Calculated properties

We ran rev-vdW-DF2 on Ge4SSe2Te (Pm) and found that its volume of the conventional unit cell is 192.9 Å³ and its number of formula units Z is 1. We ran optB88-vdW on MoPt2-type Pt2V and found that its cell volume (6 atoms) is 88.44 Å³. We ran HSE06 on B1 CdO and found that its cell volume V (Z = 4) is 104.2 Å³. We ran rMS-RPBEl on rhombohedral Al2O3 (R3m) and found that its conventional cell volume (hexagonal axes, 15 atoms) is 139.3 Å³. When trigonal Nb2SrO6 (P-31m) is calculated with SevenNet-0 (machine-learned potential), the unit cell volume is 134.4 Å³ and the number of formula units Z is 1. When Y2Pt (Pnma) is calculated with PET-MAD-S 1.6 (machine-learned potential), the unit cell volume is 298.3 Å³ and the number of atoms in the cell is 12. When cubic Pt4LaIn (F-43m) is calculated with PBEsol, the unit-cell volume is 445.5 Å³ and the number of formula units Z is 4. We ran PBE on trigonal MoVC (P3m1) and found that its conventional cell volume is 35.25 Å³ and its number of formula units Z is 1. When rhombohedral ZnHgSe2 (R3m) is calculated with PBE, the unit cell volume (hexagonal axes) is 324.3 Å³ and the number of formula units Z is 3. When monoclinic InAg8Au2Sb (C2/m) is calculated with HSE06, the unit-cell volume (Z = 2) is 445.3 Å³. When rhombohedral Al2PAs (R3m) is calculated with PET-OMat-S+D3(BJ) (machine-learned potential), the volume of the unit cell (hexagonal axes) is 257.6 Å³ and the number of formula units Z is 3. We ran r²SCAN+rVV10 on orthorhombic IrScSe3 (Pna21) and found that its unit-cell volume is 397.0 Å³ and its number of formula units Z is 4.